compound, space group, functional, result
Pb4SSe3, Pmm2, r2SCAN+rVV10, unit-cell volume 227.3 Å³; number of formula units Z 1; volume per atom 28.41 Å³
rhombohedral TiAl3O6, #146, PBEsol, "unit-cell volume (hexagonal axes, Z = 3) 272.0 Å³"